Calculated properties

- Na2O3Pt2 (space group P41212), N atom occupying an O lattice site: r2SCAN, against HSE06's band edges EA − EV 0.70 eV, trap depth of the deepest defect level, relative to the nearest band edge 0.70 eV